r²SCAN shifted to the HSE06 gap predicts that SrPa$_2$N$_4$ (Cmcm) has a long-wavelength refractive index of 2.66, an ε$_∞$ of 7.09, a n at 589 nm of 2.87, a long-wavelength birefringence of 0.023, a Δn at 589 nm of 0.057 and an optical absorption edge at 1 μm⁻¹ (direct transitions only) of 2.58 eV.
DFT-r2SCAN gives Y2LaCu (P4mm) a D$_{calc}$ of 5.494 g/cc, a mean nearest-neighbour (NN) spacing of 3.165 Å, a lattice constant a of 3.578 Å, a c-axis length of 8.977 Å and an avg. 1NN shell distance (Y site) of 3.540 Å.
rMS-RPBEl gives the (001) surface of Ba3Pd3Cu (C2/m) (14.9 Å film) a near-Fermi-level density of states (DOS, window half-width ≈ 0.2 eV) of 0.317 states/eV per atom.
DFT-r2SCAN predicts that CuPtSe4 (P2/m) has a DOS(E$_F$) of 0.42 per eV per atom.
r²SCAN with HSE06 band edges gives vanadium incorporated on the Cu sublattice in CaCuSb (P6$_3$/mmc) (in the growth environment that most promotes this defect) an E$_{form}$ (E$_F$ at midgap) of 1.50 eV.
DFT-HSE06 predicts that Cr$_\text{Fe}$ (4-fold site) in parahibbingite (H$_3$Fe$_2$O$_3$Cl) (site fraction 1/8) has a theoretical largest eigenvalue gap in the neighborhood of the Fermi level of 3.107 eV, a theoretical occupied-unoccupied gap of 3.107 eV, a M$_{tot}$ per cell of 32 μ_B and a highest spin moment of any atom of 3.614 μ_B.
r²SCAN+D3(BJ) gives C$_6$H$_6$N$_2$O$_2$ (Pna2$_1$) (at p = 2 GPa) (remark: without LO-TO splitting) an ω$_{max}$(Γ) of 3475 cm-1.
r²SCAN+rVV10 predicts that CeOBr$_2$ (P2$_1$/m) has a formation energy per atom of -2.53 eV/atom.
DFT-r2SCAN gives FeTi$_4$S$_8$ (C2/m) a d ln μ/d ln V of the magnetic moment μ of 1.56 and a bulk modulus under hydrostatic loading of 59.2 GPa.
DFT-r2SCAN gives KAuSe$_2$ (P4/mbm) ((100) plane strained biaxially by -3%) a minimum optical phonon frequency ω$_{min}$ at the Γ point (imaginary modes negative) of 22.73 cm-1, a mean high-frequency relative permittivity of 7.033 and a static refractive index n(0) averaged over directions of 2.652.
r²SCAN+rVV10 gives 3R-molybdenum sulfide selenide (R3m) (300 K) a median group velocity v$_g$ of the heat carriers in the most thermally resistive direction of 1.5 km s⁻¹ and a κ-weighted median phonon lifetime for transport along the least conductive direction of 110 ps.
DFT-HSE06 predicts that V$_\text{O}$ (q = 0) (site 2 of 4) in CuInW$_2$O$_8$ (P2) (periodic cell with 24 atoms) has an average displacement of first-nearest-neighbor atoms away from the defect site of 0.059 Å and a largest displacement of a host atom of 0.336 Å.
r²SCAN+U gives NaFeAmWO$_6$ (P2$_1$) an electric field gradient (EFG) V$_{zz}$ at tungsten nuclei of -10.6 ×10²¹ V/m² and a quadrupole asymmetry parameter for tungsten of 0.08.
DFT-r2SCAN predicts that Sr$_5$Ca$_2$Mg (Pbam) has a volume per atom of 48.3 Å³/atom.
r²SCAN+U gives Rb$_3$MoF$_6$ (P2$_1$/c) a n(Rb 4p) per atom summed over filled states of 6.0, a band center ε_4p − E$_{VBM}$ of occupied Rb states of -9.89 eV, a n(Mo 4d) per atom summed over filled states of 3.9, a band center ε_4d − E$_{VBM}$ of occupied Mo states of -2.36 eV, a n(F 2p) per atom summed over filled states of 5.7 and a band center ε_2p − E$_{VBM}$ of occupied F states of -4.00 eV.
DFT-r2SCAN gives the (100) surface plane of LaCrAsO (P4/nmm) (LaCrAsO termination above LaCrAsO) a mean tensile surface stress (τ$_{11}$ + τ$_{22}$)/2 of -0.5 N/m.
r²SCAN+rVV10 gives C$_8$H$_9$F$_8$N$_4$NiP (C2/c) a hole effective mass along b of 15 m0 and a m*$_h$,a of 22 m0.
DFT-HSE06 gives Cs$_2$HgSiSe$_4$ (I$\bar{4}$2m) a theoretical band gap of 2.77 eV.
r²SCAN with HSE06's shift predicts that Si$_{90}$H$_{10}$ glass (at.%, mass density 2.199 g cm⁻³) (remark: a learned potential made the glass; this method failed a lab check: refractive index) has a refractive index n at λ = 633 nm of 4.131.
r²SCAN with HSE06 band edges predicts that Cl$_\text{O}$ in Bi$_7$Ta$_3$O$_{18}$ (P1) (Wyckoff position 1a (0.12, 0.51, 0.43)) has a (+1/0) defect level above the top of the valence band of 3.02 eV and a donor ionization energy (+1/0) of 0.65 eV.
DFT-r2SCAN gives LaPdSbO$_6$ (P312) (remark: without LO-TO splitting) an ω$_{max}$(Γ) of 675 cm-1.
PET-MAD-S 1.6 (machine-learned potential) gives V$_\text{Zn}$ (q = 0) (site 3 of 4) in Mg$_3$Zn$_8$Sn (P3m1) (36-atom simulation cell, with respect to the elemental phases) an E$_f$ of 0.48 eV.
DFT-r2SCAN predicts that CoGaGe2 (Cmcm) has a formation energy per atom of 0.07 eV/atom.
DFT-r2SCAN gives LiBa$_3$IrO$_6$ (C2/c) a maximum local spin magnetic moment μ$_{spin}$ within a sphere of 0.80 μ_B and a relative energy of the lowest-lying non-altermagnetic spin structure (lowest altermagnet taken as zero) of -0.4 meV per magnetic atom.
DFT-r2SCAN gives SrMg$_3$Zn (P2$_1$/m) a theoretical band gap of 0.00 eV.
DFT-r2SCAN predicts that Ba2Au6GaBi (C2/m) has a lightness in the CIE L*a*b* color space of 80, an a* (CIELAB colour) of 1, a colour coordinate b* of 3 and a CIE 1976 a,b chroma of 3.
GLLB-SC gives Mg$_2$Hg$_2$SSe$_3$ (P3m1) a directionally averaged hole effective mass (harmonic mean) of 0.249 m0.
DFT-r2SCAN gives K3BiO4 (P2/c) an O$_2$ release energy of 1.65 eV per molecule and a first-stage gravimetric O$_2$ release capacity of 4.1 %.
DFT-r2SCAN gives NiPS (Pmn2$_1$) an imaginary part of the interband dielectric function at 3 eV of 17 and an imaginary part of the interband dielectric function at 5 eV of 6.4.
r²SCAN+U gives Ag$_3$Ni$_3$TeO$_8$ (C2/m) a n(Te 5p) per atom summed over filled states of 1.2, a mean energy of the filled tellurium 5p states measured from the Fermi level of -6.78 eV, a n(O 2p) per atom summed over filled states of 5.1 and a mean energy of the filled oxygen 2p states measured from the Fermi level of -3.89 eV.
DFT-r2SCAN gives Zr$_2$V$_4$Si$_3$C$_3$ (C2/c) a volume-normalized absorption cross section of a small nanosphere in water (400–700 nm) of 14 μm²/μm³ and a volume-normalized absorption cross section of a small nanosphere in water (700–1350 nm) of 5.0 μm²/μm³.
r²SCAN+rVV10 predicts that C32H30Cl2N6Pd (C2) has a H–C nearest-neighbor distance of 1.08 Å, a shortest N–N distance of 1.31 Å, a N–C nearest-neighbor distance of 1.36 Å, a shortest C–C distance of 1.39 Å, a Pd–C nearest-neighbor distance of 1.97 Å and a Pd–Cl nearest-neighbor distance of 2.38 Å.